Compound	Symmetry	Theory	Phonon-limited electrical resistivity at room temperature [uOhm cm]	Phonon-limited electron mean free path at room temperature [nm]
MnCoRhSi	F-43m, cubic	phonons alone in PBEsol, with the spins held in order, at 300 K	13.11	11.4